DFT results

| formula | symmetry | system | theory | remark | result |
|---|---|---|---|---|---|
| Mg2Zn3S2Se3 | R3m | - | PET-OMat-S (machine-learned potential) | - | formation energy from the elements -0.96 eV atom⁻¹ |
| Zr₂Pd₂InSb | #122 | cobalt-on-palladium substitution, 1-in-8 replacement | BEEF-vdW | doubtful: it includes the strain energy of another functional's geometry | substitution energy E_sub 0.71 eV |
| Ti₃Ru(112) surface | #71 | - | DFT-LDA | - | workfunction 4.60 eV |
| C₂₄H₃₄N₄O₆ | #2 | - | r2SCAN+rVV10 | - | m*_DOS (electrons) 3.3 mₑ; electron effective density of states (Nc) at room temperature 1.5e+20 per cm³; ΔE to next CB 0.06 eV; hole effective mass 3.3 mₑ; DOS effective mass m*_DOS (holes) 4.0 mₑ; hole effective density of states (Nv) at room temperature 2e+20 per cm³ |
| LuMnAl | #74 | - | DFT (r2SCAN) | - | formation energy from the elements -0.39 eV atom⁻¹ |
| Ho₄GeSi₃ | #25 | - | DFT (r2SCAN) | - | bulk modulus K 96 GPa |
| Ca₄MgIn₃ | #166 | - | DFT (r2SCAN) | - | unscreened free-carrier plasma energy ħω_p 4.30 eV; −ε′/ε″ (633 nm) 0.29; fraction of incident sunlight absorbed by an opaque specimen 35 %; visible light transmission (VLT) through a 10 nm film 29 %; average interband ε₂ between 800 and 2500 nm 21 |
| Sr₃Al₂As₄ | #15 | arsenic antisite on the aluminum site, at the defect's most favorable μ limit | r2SCAN+rVV10 with HSE06 band edges | - | defect formation energy ΔH_D,q (q = +2, E_F = E_V) 0.66 eV; defect formation energy ΔH_D,q (q = +1, E_F = E_V) 0.78 eV; defect formation energy ΔH_D,q (q = 0, E_F = E_V) 1.13 eV; defect formation energy ΔH_D,q (q = -1, E_F = E_V) 2.41 eV; defect formation energy ΔH_D,q (q = -2, E_F = E_V) 3.71 eV |
| Ca₂TiSe₄ | #65 | - | DFT (r2SCAN) | - | ρ_calc 3.849 g/cc; average nearest-neighbor distance ⟨d_NN⟩ 2.698 Å; cell parameter a 8.509 Å; lattice constant b 11.53 Å; c lattice constant 3.904 Å; Ti-site bond length averaged over the 6 nearest neighbours 2.625 Å |
| sodium hexanitritoiridate(III) (Na₃Ir(NO₂)₆) | #166 | - | DFT (r2SCAN) | - | ΔE_hull 72 meV atom⁻¹; cohesive energy of the solid 4.08 eV atom⁻¹; ρ_calc 3.33 g/cc; E_form (SOC) -0.753 eV atom⁻¹ |
| lanthanum nickel dicarbide (LaNiC₂) | #38 | - | DFT (r2SCAN) | - | worst-axis ρ_0λ 24.9 ×10⁻¹⁶ Ω m² |
| CaReO₄I | #12 | - | r2SCAN+rVV10 | - | computed smallest direct gap including spin–orbit coupling (SOC) 1.94 eV |